Computed values

Q: What does DFT-r2SCAN give for Fe<sub>5</sub>IrPt<sub>4</sub> (No. 47)?
A: The Fe 3d contribution to N(E<sub>F</sub>) in states per eV per Fe atom is 0.45, the Ir 5d contribution to N(E<sub>F</sub>) in states per eV per Ir atom is 0.34 and the Pt 5d contribution to N(E<sub>F</sub>) in states per eV per Pt atom is 0.21.

Task: estimate the DFT-r2SCAN result for MgNi<sub>3</sub>Zn<sub>4</sub> (No. 123).
Answer: Ni 3d contribution to N(E<sub>F</sub>) in states per eV per Ni atom 0.56 and Zn 3d contribution to N(E<sub>F</sub>) in states per eV per Zn atom 0.009

Q: What does DFT-r2SCAN give for Pd<sub>4</sub>Au<sub>3</sub>Sb<sub>2</sub> (No. 12)?
A: The Pd 4d contribution to N(E<sub>F</sub>) in states per eV per Pd atom is 0.22, the Au 5d contribution to N(E<sub>F</sub>) in states per eV per Au atom is 0.091, the Sb 5s contribution to N(E<sub>F</sub>) in states per eV per Sb atom is 0.065 and the Sb 5p contribution to N(E<sub>F</sub>) in states per eV per Sb atom is 0.38.

Q: What does DFT-r2SCAN give for L12 Pt<sub>3</sub>Pb (No. 221)?
A: The Pt 5d contribution to N(E<sub>F</sub>) in states per eV per Pt atom is 0.36, the Pb 6s contribution to N(E<sub>F</sub>) in states per eV per Pb atom is 0.003 and the Pb 6p contribution to N(E<sub>F</sub>) in states per eV per Pb atom is 0.056.